DFT (PBEsol) run on monoclinic GaInSc2O6 [Cm] finished: unit cell volume = 251.7 Å³, number of formula units Z = 2